First-principles data

r2SCAN+SOC run on spinel Sn3N4 (remark: The undoped crystal's own electrons and holes change the coefficient by 10 μV/K or more up to 10¹⁹ per cm³ at 900 K, and the second set's often at heavier doping and lower temperature too. Those values, of which some even have their sign reversed, hang on the gap, and on giving electrons and holes the same relaxation time. r2SCAN usually makes a gap too narrow. HSE06 gives these bands a gap of 1.64 eV) finished: intrinsic charge-carrier density (n_i, 600 K) = 1.4e+16 cm^-3, intrinsic charge-carrier density (n_i, 900 K) = 4.8e+17 cm^-3